[M06-SX] CoAu2Ni3Si6 (space group P4mm): electronic density of states near the Fermi level (within about 0.4 eV) = 0.201 states/eV per atom
[r2SCAN with spin–orbit coupling] TiCrTe4 (space group C2/m, #12): spin-only magnetisation = 0.19 T
[HSE06 with r2SCAN's spin-orbit shift] MgCl2 on WTeSe: calculated energy gap of the bottom layer = 1.49 eV, calculated energy gap of the top layer = 7.44 eV
[DFT-r2SCAN] Bi2AgS3Cl (space group P2_1/m, #11): ΔE_hull = 0.0 meV atom⁻¹, cohesive energy E_c = 3.04 eV atom⁻¹, mass density = 6.59 g/cm³, spin-orbit-corrected formation energy per atom = -0.434 eV atom⁻¹
[DFT-HSE06] aluminum substituted for germanium or silicon at the interface of Ge grown on Si(111), 1.95×10¹⁴ atoms/cm²: segregation energy from bulk Si = -0.60 eV, segregation energy from bulk Ge = 0.08 eV, solute energy difference (germanium interior minus silicon interior) = -0.68 eV
[DFT-HSE06] rhombohedral BTO, Cu interstitial (remark: further charges may be stable): (+3/+2) defect level above the top of the valence band = 1.03 eV, (+3/+2) defect level below the bottom of the conduction band = 3.17 eV, (+2/+1) defect level above the top of the valence band = 2.67 eV, (+2/+1) defect level below the bottom of the conduction band = 1.53 eV
[DFT-r2SCAN] La2ZrRh4Ge3 (space group P-4m2): lanthanum 5d density of states at the Fermi energy per eV per lanthanum atom = 0.52, lanthanum 4f density of states at the Fermi energy per eV per lanthanum atom = 0.075, zirconium 4d density of states at the Fermi energy per eV per zirconium atom = 0.67, rhodium 4d density of states at the Fermi energy per eV per rhodium atom = 0.31, germanium 4s density of states at the Fermi energy per eV per germanium atom = 0.028, germanium 4p density of states at the Fermi energy per eV per germanium atom = 0.30
[r2SCAN+rVV10] HfSeS on Mo0.25W0.75Te2 (remark: unreliable, as it has next to no gap): adhesion energy = 15.5 meV/Å^2, vdW gap width = 3.60 Å, interface dipole = 0.124 eV
[DFT-r2SCAN] Ta3Ti2B6 (space group Cmmm, #65): imaginary dielectric function ε_2 (interband only) at 0.5 eV = 51, imaginary dielectric function ε_2 (interband only) at 0.75 eV = 45, imaginary dielectric function ε_2 (interband only) at 1 eV = 36, imaginary dielectric function ε_2 (interband only) at 1.25 eV = 30, imaginary dielectric function ε_2 (interband only) at 1.5 eV = 27, imaginary dielectric function ε_2 (interband only) at 2 eV = 18
[vdW-DF2] Zr2NbReS8 (space group Imm2), +1.5% uniaxial strain along [001]: electronic density of states near the Fermi level (within about 0.4 eV) = 0.320 states/eV per atom
[DFT-r2SCAN] Pt2MgLi2O6 (space group C2/m, #12): hole eff. mass (11° from a) = 1.2 m0, hole effective mass along the b axis = 2.2 m0, hole mass 11° off the ab-plane normal = 6.5 m0
[r2SCAN+U] Li3FeCO7P (space group P2_1/m, #11): shortest C–O bond length = 1.28 Å, shortest P–O bond length = 1.52 Å, shortest Li–O bond length = 1.86 Å, shortest Fe–O bond length = 2.00 Å
[r2SCAN+rVV10] PaCr2Tl3Se6 (space group C2/m, #12): calculated full band gap of the gapped spin channel = 1.23 eV
[DFT-HSE06] sodium hexafluorobismuthate (space group R-3, #148), Na-site Ba, 1 in every 4 substituted: calculated widest DOS gap near the Fermi level E_F = 5.088 eV
[DFT-r2SCAN] CuSr2S3 (space group Immm, #71): ⟨q_Bader⟩(Sr) = 1.54 e, ⟨q_Bader⟩(Cu) = 0.60 e, ⟨q_Bader⟩(S) = -1.22 e
[MACE-MPA-0+D3(BJ) (machine-learned potential)] Sb4Ta2O11 (space group P-1, #2), +3% (001) biaxial strain, out-of-plane dimension fixed: elastic strain energy = 13.75 meV atom⁻¹, half-trace of the in-plane stress tensor (compression negative) = 4.249 GPa
[DFT-r2SCAN] NH4Li2Be2F7 (space group Pnma, #62) (remark: has imaginary modes): largest imaginary phonon frequency = -255 cm-1, maximum phonon wavenumber = 3465 cm-1, highest zone-center longitudinal optical phonon frequency = 3465 cm-1
[DFT-r2SCAN] GaZn3Ag4La2 (space group P-4m2, #115): average volume of lanthanum atoms by Bader partitioning = 23.8 Å³, average volume of silver atoms by Bader partitioning = 23.0 Å³, average volume of zinc atoms by Bader partitioning = 17.4 Å³, average volume of gallium atoms by Bader partitioning = 18.7 Å³
[DFT-r2SCAN] YHfGe2N5 (space group P21/m): mean atomic volume = 13.3 Å^3/atom
[DFT-r2SCAN] AlInScMnO6 (space group P3m1, #156): m_net per magnetic atom (spins free to rotate) = 0.00 Bohr magnetons
[DFT-r2SCAN] TiInMgS4 (space group Imma, #74): shear modulus μ = 26.0 GPa, elastic modulus = 70.1 GPa, Poisson's coefficient ν = 0.35, mass density = 3.51 g/cm³, bulk modulus (K) = 76.2 GPa, universal anisotropy index (5G_V/G_R + K_V/K_R − 6) = 1.5
[r2SCAN+rVV10] CdZn3Se4 (space group P-43m), (110) surface: surface electron affinity (semilocal DFT) = 4.38 eV, surface ionisation energy I at the semilocal level = 5.95 eV
[r2SCAN+rVV10] Pnma SnSe(100) on P-4m2 AlInP2(100) [zincblende (110)]: interfacial work of separation = 0.408 J/m², closest atomic contact across the interface = 2.76 Å, interface dipole = -0.502 eV
[r2SCAN+U+rVV10] MnHgTl2Br6 (space group P-1, #2): heat of formation = -0.89 eV atom⁻¹
[DFT-HSE06] NaNiCO7S (space group P2_1, #4): size of the largest magnetic moment inside any nickel atomic sphere = 1.48 Bohr magnetons, size of the largest magnetic moment inside any oxygen atomic sphere = 0.17 Bohr magnetons
[r2SCAN with HSE06 band edges] barium dititanate (space group Pnma, #62), Ti vacancy, 4c site at fractional coordinates (0.15, 0.25, 0.59), growth optimized for forming this defect: E_form (E_F at midgap) = 4.20 eV
[DFT-r2SCAN] Ni3V (space group Pmmn, #59): bulk elastic modulus = 240 GPa
[G0W0 and the Bethe-Salpeter equation, for the lowest exciton, which may be dark or indirect] Pb2NbO8Se2Cl (space group P2_1, #4), single point on the r2SCAN geometry (remark: estimated for the indirect exciton, with the direct one at 3.87 eV): calculated E_g (optical) = 3.80 eV; vs observed: Pb2NbO8Se2Cl (monoclinic): band gap 3.67 eV
[r2SCAN+rVV10 with HSE06 band edges] AlInP2 (100) [zincblende (110)]/ScAlN2 (110) [wurtzite (10-10)] stack: valence band discontinuity ΔE_v (positive if higher in the film) = 1.48 eV, conduction band discontinuity ΔE_c (positive if higher in the film) = -0.54 eV
[r2SCAN+U] Mn2Ca3SrO8 (space group P4mm, #99): splitting between the top valence band and the next same-spin band = 0.00 eV
[r2SCAN+U] Na4NiF6 (space group R-3c): m_e* = 23.00 m0
[r2SCAN+rVV10] GaSr3O (space group Pm-3m, #221): plasma frequency = 2.13 eV, v_F,rms = 3.29 ×10⁵ m/s, ρλ = 42.5 ×10⁻¹⁶ Ω m²